When Ag5PS4Cl2 (Amm2) is calculated with DFT (r2SCAN), the mean on site force constant (Ag) is 43 N/m, the mean on site force constant (P) is 318 N/m, the mean on site force constant (S) is 144 N/m and the mean on site force constant (Cl) is 55 N/m.
We ran DFT (r2SCAN) on NiSi (Pmmn) and found that its mean on site force constant (Ni) is 153 N/m and its mean on site force constant (Si) is 168 N/m.
We ran DFT (r2SCAN) on BaO6TeV (P-31c) and found that its mean on site force constant (Ba) is 78 N/m, its mean on site force constant (V) is 400 N/m, its mean on site force constant (Te) is 697 N/m and its mean on site force constant (O) is 219 N/m.
We ran DFT (r2SCAN) on SrIrTeO6 (P312) and found that its mean on site force constant (Sr) is 96 N/m, its mean on site force constant (Ir) is 657 N/m, its mean on site force constant (Te) is 638 N/m and its mean on site force constant (O) is 225 N/m.
We ran DFT (r2SCAN) on Ca3N6SnZr2 (C2/m) and found that its mean on site force constant (Ca) is 150 N/m, its mean on site force constant (Zr) is 242 N/m, its mean on site force constant (Sn) is 211 N/m and its mean on site force constant (N) is 169 N/m.
When ordered SrAgSb0.5P0.5 (P-6m2) is calculated with r2SCAN+rVV10, the mean on site force constant (Sr) is 61 N/m, the mean on site force constant (Ag) is 72 N/m, the mean on site force constant (Sb) is 133 N/m and the mean on site force constant (P) is 68 N/m.
We ran DFT (r2SCAN) on schafarzikite-type O4Sb2Zn and found that its mean on site force constant (Zn) is 141 N/m, its mean on site force constant (Sb) is 330 N/m and its mean on site force constant (O) is 194 N/m.
When eta-AuSn4 (Ccce) is calculated with DFT (r2SCAN), the mean on site force constant (Au) is 71 N/m and the mean on site force constant (Sn) is 59 N/m.
When KSScSe (R3m) is calculated with DFT (r2SCAN), the mean on site force constant (K) is 41 N/m, the mean on site force constant (Sc) is 114 N/m, the mean on site force constant (Se) is 100 N/m and the mean on site force constant (S) is 96 N/m.
When Ag4Ni3O10Sb2 (C2/m) is calculated with r2SCAN+U, the mean on site force constant (Ag) is 128 N/m, the mean on site force constant (Ni) is 214 N/m, the mean on site force constant (Sb) is 558 N/m and the mean on site force constant (O) is 223 N/m.
When SrMn(SeO4)2 (R-3) is calculated with r2SCAN+U, the mean on site force constant (Sr) is 49 N/m, the mean on site force constant (Mn) is 127 N/m, the mean on site force constant (Se) is 951 N/m and the mean on site force constant (O) is 258 N/m.
When Ba2Li3N4Ta (C2/c) is calculated with DFT (r2SCAN), the mean on site force constant (Li) is 69 N/m, the mean on site force constant (Ba) is 94 N/m, the mean on site force constant (Ta) is 656 N/m and the mean on site force constant (N) is 188 N/m.
When Ga2MoO6 (P42/mnm) is calculated with DFT (r2SCAN), the mean on site force constant (Ga) is 241 N/m, the mean on site force constant (Mo) is 513 N/m and the mean on site force constant (O) is 229 N/m.
When GeO6SeSr (P312) is calculated with DFT (r2SCAN), the mean on site force constant (Sr) is 109 N/m, the mean on site force constant (Ge) is 463 N/m, the mean on site force constant (Se) is 694 N/m and the mean on site force constant (O) is 265 N/m.
We ran r2SCAN+rVV10 on BiI6InK2 (R3) and found that its mean on site force constant (K) is 21 N/m, its mean on site force constant (Bi) is 89 N/m, its mean on site force constant (In) is 27 N/m and its mean on site force constant (I) is 32 N/m.
We ran DFT (r2SCAN) on Ba3NdO9Ru2 (P63/m) and found that its mean on site force constant (Ba) is 73 N/m, its mean on site force constant (Nd) is 248 N/m, its mean on site force constant (Ru) is 560 N/m and its mean on site force constant (O) is 165 N/m.
When ordered K1.5Na0.5MoO4 (C2/c) is calculated with DFT (r2SCAN), the mean on site force constant (K) is 38 N/m, the mean on site force constant (Na) is 51 N/m, the mean on site force constant (Mo) is 993 N/m and the mean on site force constant (O) is 246 N/m.
We ran r2SCAN+rVV10 on PrRbSe2 (R-3m) and found that its mean on site force constant (Rb) is 35 N/m, its mean on site force constant (Pr) is 110 N/m and its mean on site force constant (Se) is 78 N/m.
When Ca2GaO6V (P21/c) is calculated with DFT (r2SCAN), the mean on site force constant (Ca) is 122 N/m, the mean on site force constant (Ga) is 255 N/m, the mean on site force constant (V) is 368 N/m and the mean on site force constant (O) is 194 N/m.
We ran r2SCAN+U on CrKO2 (R-3m) and found that its mean on site force constant (K) is 80 N/m, its mean on site force constant (Cr) is 327 N/m and its mean on site force constant (O) is 194 N/m.
When CrGaS3 (Pnma) is calculated with DFT (r2SCAN), the mean on site force constant (Ga) is 193 N/m, the mean on site force constant (Cr) is 188 N/m and the mean on site force constant (S) is 154 N/m.
When Gd3NbO7 (C2221) is calculated with DFT (r2SCAN), the mean on site force constant (Gd) is 208 N/m, the mean on site force constant (Nb) is 443 N/m and the mean on site force constant (O) is 180 N/m.
We ran r2SCAN+rVV10 on SnS2 (R-3m) and found that its mean on site force constant (Sn) is 192 N/m and its mean on site force constant (S) is 124 N/m.
We ran DFT (r2SCAN) on Gd4Zr3O12 (P1) and found that its mean on site force constant (Gd) is 240 N/m, its mean on site force constant (Zr) is 316 N/m and its mean on site force constant (O) is 179 N/m.
When AgInTe2 (I-42d) is calculated with r2SCAN+rVV10, the mean on site force constant (Ag) is 51 N/m, the mean on site force constant (In) is 113 N/m and the mean on site force constant (Te) is 109 N/m.
We ran DFT (r2SCAN) on BiO6TaZr (P-31c) and found that its mean on site force constant (Bi) is 128 N/m, its mean on site force constant (Zr) is 348 N/m, its mean on site force constant (Ta) is 462 N/m and its mean on site force constant (O) is 189 N/m.
When scheelite CaO4W is calculated with DFT (r2SCAN), the mean on site force constant (Ca) is 108 N/m, the mean on site force constant (W) is 993 N/m and the mean on site force constant (O) is 271 N/m.
When K2Ge(IO3)6 (R-3) is calculated with DFT (r2SCAN), the mean on site force constant (K) is 35 N/m, the mean on site force constant (Ge) is 377 N/m, the mean on site force constant (I) is 572 N/m and the mean on site force constant (O) is 217 N/m.
When Fe2O4Sr (P21/m) is calculated with r2SCAN+U, the mean on site force constant (Sr) is 131 N/m, the mean on site force constant (Fe) is 242 N/m and the mean on site force constant (O) is 169 N/m.
We ran r2SCAN+rVV10 on CsYCdTe3 (Cmcm) and found that its mean on site force constant (Cs) is 24 N/m, its mean on site force constant (Y) is 86 N/m, its mean on site force constant (Cd) is 83 N/m and its mean on site force constant (Te) is 81 N/m.
When BiPdSbO6 (P-31c) is calculated with DFT (r2SCAN), the mean on site force constant (Bi) is 128 N/m, the mean on site force constant (Pd) is 618 N/m, the mean on site force constant (Sb) is 539 N/m and the mean on site force constant (O) is 209 N/m.
We ran DFT (r2SCAN) on AsBaBiO6 (P312) and found that its mean on site force constant (Ba) is 84 N/m, its mean on site force constant (Bi) is 500 N/m, its mean on site force constant (As) is 489 N/m and its mean on site force constant (O) is 211 N/m.